Zn2Hg3Mg2Te7 [R3m, no. 160]; r2SCAN; cell volume V (hexagonal axes, Z = 3) 1386 Å³; volume per atom 32.99 Å³
β-NiGa; RPBE; unit cell volume 25.54 Å³; number of formula units Z 1
NbMo3S3Se5 [Pm]; PBE+D3(BJ); unit cell volume 229.3 Å³; number of formula units Z 1
Zn2AuLaGe [Fmm2, no. 42]; GAM; unit cell volume 430.5 Å³; number of atoms in the cell 20
GaInTi2 [P4/mmm, no. 123]; TPSS; unit cell volume 68.15 Å³; number of formula units Z 1
Zn3CdS2Se2 [P3m1, no. 156]; SevenNet-0+D3(BJ) (machine-learned potential); unit-cell volume 179.3 Å³; number of atoms in the cell 8
Ga15Ag16YTe8S24 [P1, no. 1]; r²SCANh; volume of the unit cell 1523 Å³; number of formula units Z 1
SrCdSn2P4 [I-4]; PBEsol; volume of the unit cell (Z = 2) 441.5 Å³
Ni4CoSi10 [R-3m, no. 166]; SevenNet-l3i5 (machine-learned potential); cell volume (hexagonal axes) 594.9 Å³; number of formula units Z 3
behierite (tantalum borate); r²SCAN+rVV10; unit cell volume (24 atoms) 211.0 Å³; volume per atom 8.790 Å³
AgHg2GaTe4 [Pc]; r²SCAN+rVV10; cell volume 517.4 Å³; number of formula units Z 2
Pt2ZrMgSr [I-4m2, no. 119]; r2SCAN; unit-cell volume 227.1 Å³; number of atoms in the cell 10; volume per atom 22.71 Å³